Simulation summary

Crystal; Space group; Case; Theory; Result
KTaSe₂ (potassium tantalum selenide); P6₃/mmc; elements: metals; r2SCAN+rVV10; energy of the cheapest swap of two unlike atoms 6.83 eV
V₂Ni₃ intermetallic; I4/mmm; in the unit cell of V₂Pd₃; r²SCAN; lowest optical phonon at the zone centre (negative if imaginary) 81.28 cm⁻¹
K2AgUCl8; P2/m; -; r2SCAN+U; "energy above hull 46 meV/atom; density 2.88 g/cm³"
NiAu; P4/nmm; (001) surface, 20.8 Å film; PBEsol+DMFT; "largest lasting moment of a d shell in the paramagnet 0.415 μB; largest instantaneous moment of a d shell 1.026 μB; mass enhancement of the quasiparticles 2.595"